- F6Ni3O6Sc4 (I-43m, No. 217): r2SCAN meta-GGA (remark: another spin order may be lower) total spin moment per formula unit 1.99 μB
- CoFe2Ge (P4/mmm, No. 123): r2SCAN meta-GGA total moment μ_tot 7.29 μB per formula unit
- Cu32Hg15MgO64 (I-4, No. 82): r2SCAN+U total moment μ_tot 0.00 μB per formula unit
- Al3C3Sc (Pnma, No. 62): r2SCAN meta-GGA net magnetic moment 0.00 μB per formula unit
- NaGdTiO4 (Ama2): r2SCAN+U (remark: the magnetic order is undecided) magnetic moment per formula unit 7.0 μB
- S3ScSi (R-3, No. 148): r2SCAN meta-GGA magnetic moment per formula unit 0.00 μB
- LiO8Ti4V (C2/m, No. 12): r2SCAN+U (remark: the magnetic order is undecided) total spin moment 1.00 μB/formula unit
- Cr2MnO8Ta (Cm, No. 8): HSE03 (remark: another spin order may be lower) total moment μ_tot 8.00 μB per formula unit
- C40 VSi2 (P6422): revTPSS magnetic moment 0.00 μB per formula unit
- Ti5Si3 (P63/mcm): HSEsol total magnetic moment per formula unit 0.00 Bohr magnetons
- Ba3InS4Cl (I4/mcm): r2SCAN+rVV10 total spin moment 0.00 μB per formula unit
- Mn4Nb2O9 (P-3c1, No. 165): PBE+U total spin moment per formula unit 0.00 μB
- CeCuGe2Mn (I-4m2, No. 119): r2SCAN meta-GGA (remark: doubtful: the cell isn't fully relaxed; another spin order may be lower) magnetic moment 4.44 μB/formula unit
- In2MgTe4 (I-4, No. 82): r2SCAN meta-GGA net moment 0.00 μB/formula unit
- Au2O4Zn (P2_1/c, No. 14): r2SCAN meta-GGA net moment 0.00 μB/formula unit
- PdRhO2 (R-3m): r2SCAN meta-GGA total spin moment 0.00 μB/formula unit
- FeGa2Se4 (I-42m, No. 121): DFT (PBEsol) total magnetic moment per formula unit 0.00 Bohr magnetons
- PdSn2 (Pnnm, No. 58): r2SCAN meta-GGA total magnetic moment 0.00 μB per formula unit
- BMg2Pt3 (P4_332, No. 212): r2SCAN meta-GGA magnetic moment per formula unit 0.00 μB
- PbSnSeS (P4mm): rev-vdW-DF2 total magnetic moment 0.00 μB/formula unit
- InNaSe2 (R-3m, No. 166): r2SCAN meta-GGA net moment 0.00 μB/formula unit
- Co4GaIn2Ru (I4mm, No. 107): DFT (PBEsol) (remark: another spin order may be lower) total magnetic moment 3.60 μB/formula unit
- Ca2MoO4 (Pbca): r2SCAN+U net moment 0.00 μB/formula unit
- Cu2O5Sr2 (Pbam, No. 55): r2SCAN meta-GGA total magnetic moment 0.00 μB per formula unit
- BaGe2Ir2 (I4/mmm, No. 139): r2SCAN+rVV10 total magnetic moment 0.00 μB per formula unit
- CuPdRb4S4 (C2/m, No. 12): r2SCAN+rVV10 (remark: the magnetic order is undecided) total magnetic moment per formula unit 0.99 Bohr magnetons
- Al2BaS2Se2 (Cccm, No. 66): HSE06 hybrid DFT total magnetic moment 0.00 μB/formula unit
- Heusler MnNi2Si: r2SCAN meta-GGA net moment 4.29 μB/formula unit
- NaB5N5(PF6) (P1): r2SCAN+rVV10 magnetic moment 0.00 μB/formula unit
- AsBOV (P4/nmm, No. 129): HSEsol (remark: other calculations of this phase find no net moment) total moment μ_tot 2.64 μB per formula unit
- MnFeZn4 (Immm): HSE12 (remark: another spin order may be lower) magnetic moment 6.80 μB per formula unit
- NiNpO6Ra2 (Fm-3m, No. 225): r2SCAN+U magnetic moment per formula unit 3.0 μB